First-principles data

When orthorhombic CaAu2SnS4 (space group I222) is calculated with r²SCAN + SOC, the thermoelectric power of the undoped crystal parallel to the a axis at 900 K is -556 μV K⁻¹, the thermoelectric power of the undoped crystal parallel to the b axis at 900 K is -49 μV K⁻¹ and the Seebeck coefficient along c at zero doping and T = 900 K is 317 μV K⁻¹. We ran r²SCAN + SOC on cubic IrPTe (space group P2_13) (remark: The undoped crystal's own electrons and holes change the coefficient by 10 μV/K or more up to 10¹⁸ per cm³ at 900 K, and the second set's often at heavier doping and lower temperature too. Those values hang on the gap, and on giving electrons and holes the same relaxation time. r2SCAN usually makes a gap too narrow. HSE06 gives these bands a gap of 1.45 eV) and found that its S_undoped(600 K) is 308 μV K⁻¹ and its S_undoped(900 K) is 172 μV K⁻¹. We ran HSE06 + SOC on rhombohedral CdInPS (space group R3m) and found that its S_undoped(900 K) is -542 μV K⁻¹. We ran r²SCAN + SOC on orthorhombic TiPtSi (space group Pnma) (remark: The undoped crystal's own electrons and holes change the coefficient by 10 μV/K or more up to 10²¹ per cm³ at 300 K, up to 10²¹ at 600 K and up to 10²¹ at 900 K, and the second set's often at heavier doping and lower temperature too. Those values hang on the overlap, and on giving electrons and holes the same relaxation time. HSE06 gives these bands no gap) and found that its Seebeck coefficient along c at zero doping and T = 300 K is 35 μV K⁻¹, its Seebeck coefficient along c at zero doping and T = 600 K is 9 μV K⁻¹ and its Seebeck coefficient along c at zero doping and T = 900 K is -14 μV K⁻¹. When cubic silicon diarsenide is calculated with r²SCAN + SOC (remark: The undoped crystal's own electrons and holes change the coefficient by 10 μV/K or more up to 10²¹ per cm³ at 300 K, up to 10²¹ at 600 K and up to 10²¹ at 900 K, and the second set's often at heavier doping and lower temperature too. Those values hang on the overlap, and on giving electrons and holes the same relaxation time. r2SCAN can close a real gap. HSE06 gives these bands no gap), the S_undoped(300 K) is 6 μV K⁻¹, the S_undoped(600 K) is 10 μV K⁻¹ and the S_undoped(900 K) is 11 μV K⁻¹. We ran r²SCAN + SOC on orthorhombic La6BO6N3 (space group Cmcm) (remark: The undoped crystal's own electrons and holes change the coefficient by 10 μV/K or more up to 10¹⁸ per cm³ at 900 K, and the second set's often at heavier doping and lower temperature too. Those values hang on the gap, and on giving electrons and holes the same relaxation time. r2SCAN usually makes a gap too narrow. HSE06 gives these bands a gap of 2.02 eV) and found that its S_undoped(900 K) is -534 μV K⁻¹. We ran r²SCAN + SOC on Rb3OBr (space group Pm-3m) (remark: The undoped crystal's own electrons and holes change the coefficient by 10 μV/K or more up to 10¹⁸ per cm³ at 600 K and up to 10¹⁹ at 900 K, and the second set's often at heavier doping and lower temperature too. Those values, of which some even have their sign reversed, hang on the gap, and on giving electrons and holes the same relaxation time. r2SCAN usually makes a gap too narrow. HSE06 gives these bands a gap of 1.61 eV) and found that its S_undoped(600 K) is -366 μV K⁻¹ and its S_undoped(900 K) is -233 μV K⁻¹. When half-Heusler MgCuBi (space group F-43m) is calculated with r²SCAN + SOC (remark: The undoped crystal's own electrons and holes change the coefficient by 10 μV/K or more up to 10²¹ per cm³ at 300 K, up to 10²¹ at 600 K and up to 10²¹ at 900 K, and the second set's often at heavier doping and lower temperature too. Those values, of which some even have their sign reversed, hang on the overlap, and on giving electrons and holes the same relaxation time. r2SCAN can close a real gap. HSE06 gives these bands no gap), the S_undoped(300 K) is -3 μV K⁻¹, the S_undoped(600 K) is -7 μV K⁻¹ and the S_undoped(900 K) is -10 μV K⁻¹. When PtS (space group P42/m) is calculated with HSE06 + SOC, the thermoelectric power of the undoped crystal parallel to the a axis at 600 K is -288 μV K⁻¹, the thermoelectric power of the undoped crystal parallel to the a axis at 900 K is -213 μV K⁻¹, the Seebeck coefficient along c at zero doping and T = 600 K is -516 μV K⁻¹ and the Seebeck coefficient along c at zero doping and T = 900 K is -292 μV K⁻¹. When orthorhombic AuAsSe (space group Pca2_1) is calculated with r²SCAN + SOC (remark: The undoped crystal's own electrons and holes change the coefficient by 10 μV/K or more up to 10¹⁹ per cm³ at 600 K and up to 10¹⁹ at 900 K, and the second set's often at heavier doping and lower temperature too. Those values, of which some even have their sign reversed, hang on the gap, and on giving electrons and holes the same relaxation time. r2SCAN usually makes a gap too narrow. HSE06 gives these bands a gap of 0.71 eV), the S_undoped(300 K) is -133 μV K⁻¹, the S_undoped(600 K) is -57 μV K⁻¹ and the S_undoped(900 K) is -31 μV K⁻¹. We ran HSE06 + SOC on orthorhombic SrIr2B2 (space group Fddd) and found that its S_undoped(300 K) is 7 μV K⁻¹, its S_undoped(600 K) is 17 μV K⁻¹ and its S_undoped(900 K) is 24 μV K⁻¹. When hexagonal CaAgAs (space group P-62m) is calculated with HSE06 + SOC, the S_undoped(300 K) is 20 μV K⁻¹, the S_undoped(600 K) is 18 μV K⁻¹ and the S_undoped(900 K) is 17 μV K⁻¹. When tetragonal BaSe2S (space group P-42_1m) is calculated with r²SCAN + SOC (remark: The undoped crystal's own electrons and holes change the coefficient by 10 μV/K or more up to 10¹⁸ per cm³ at 900 K, and the second set's often at heavier doping and lower temperature too. Those values hang on the gap, and on giving electrons and holes the same relaxation time. r2SCAN usually makes a gap too narrow. HSE06 gives these bands a gap of 1.86 eV), the thermoelectric power of the undoped crystal parallel to the a axis at 600 K is -654 μV K⁻¹, the thermoelectric power of the undoped crystal parallel to the a axis at 900 K is -373 μV K⁻¹, the Seebeck coefficient along c at zero doping and T = 600 K is -627 μV K⁻¹ and the Seebeck coefficient along c at zero doping and T = 900 K is -520 μV K⁻¹. When triclinic Cu2WO4 (space group P-1) is calculated with r²SCAN + SOC (remark: The undoped crystal's own electrons and holes change the coefficient by 10 μV/K or more up to 10¹⁹ per cm³ at 900 K, and the second set's often at heavier doping and lower temperature too. Those values, of which some even have their sign reversed, hang on the gap, and on giving electrons and holes the same relaxation time. r2SCAN usually makes a gap too narrow. HSE06 gives these bands a gap of 2.29 eV; The holes are so heavy that they may hop rather than move in bands, which the calculation assumes), the S_undoped(600 K) is -551 μV K⁻¹ and the S_undoped(900 K) is -430 μV K⁻¹. When γ-palladium chloride is calculated with r²SCAN + SOC (remark: The undoped crystal's own electrons and holes change the coefficient by 10 μV/K or more up to 10¹⁸ per cm³ at 600 K and up to 10¹⁹ at 900 K, and the second set's often at heavier doping and lower temperature too. Those values, of which some even have their sign reversed, hang on the gap, and on giving electrons and holes the same relaxation time. r2SCAN usually makes a gap too narrow. HSE06 gives these bands a gap of 2.08 eV), the S_undoped(600 K) is -334 μV K⁻¹ and the S_undoped(900 K) is -280 μV K⁻¹. When orthorhombic Ba5P2O2 (space group Ima2) is calculated with r²SCAN + SOC, the thermoelectric power of the undoped crystal parallel to the a axis at 900 K is -590 μV K⁻¹, the thermoelectric power of the undoped crystal parallel to the b axis at 900 K is -688 μV K⁻¹ and the Seebeck coefficient along c at zero doping and T = 900 K is -482 μV K⁻¹.